We ran GGA-PBEsol on Fr4MgP2 (R-3m, #166) and found that its volume of the unit cell (hexagonal axes, 21 atoms) is 955.1 Å³. We ran MACE-MPA-0+D3(BJ) (machine-learned potential) on rock-salt CsBr (Fm-3m) and found that its volume of the unit cell (Z = 4) is 375.8 Å³ and its volume per atom is 46.98 Å³. We ran HSE on CaY2Ge4O12 (Cmme, #67) and found that its volume of the unit cell (Z = 4) is 1019 Å³ and its volume per atom is 13.41 Å³. When SrGaN (P4/nmm) is calculated with GGA-PBEsol, the volume of the unit cell (Z = 2) is 108.9 Å³ and the volume per atom is 18.15 Å³. When AlSiCN (Pmn2_1, #31) is calculated with HSE, the volume of the unit cell is 82.80 Å³, the number of atoms in the cell is 8 and the volume per atom is 10.35 Å³. When C17H16O2 (P-1) is calculated with r2SCAN+rVV10, the volume of the unit cell is 618.8 Å³, the number of atoms in the cell is 70 and the volume per atom is 8.840 Å³. When RbLaTc2O6 (Fm-3m, #225) is calculated with r²SCAN, the volume of the unit cell is 502.0 Å³ and the number of atoms in the cell is 40. When KO (Cmce, #64) is calculated with SevenNet-0 (machine-learned potential), the volume of the unit cell is 317.9 Å³ and the number of atoms in the cell is 16.